Simulation summary

crystal & symmetry & functional & result \\
\hline
CaCoInSiV4 & Pmm2 & DFT-r2SCAN & unit cell volume 1362 Å³; number of formula units Z 10; volume per atom 17.02 Å³ \\
Cu2NbRh2W & Imm2 & DFT-r2SCAN & volume of the unit cell (Z = 2) 168.7 Å³ \\
CsCl-type IrY & - & DFT-r2SCAN & cell volume 39.90 Å³; number of atoms in the cell 2 \\
AlCu6Zr & P4/mmm & MACE-MPA-0 (machine-learned potential) & conventional cell volume 110.1 Å³; number of formula units Z 1 \\